crystal & symmetry & theory & result \\
\hline
KLaTi2O6 & P4/mmm, #123 & HSE03 & computed largest spacing between adjacent energy levels near the Fermi level 3.048 eV; computed occupied-unoccupied gap 3.048 eV \\
CuZnF4 & I-4, #82 & DFT-HSE06 & computed Eg (direct) 5.78 eV \\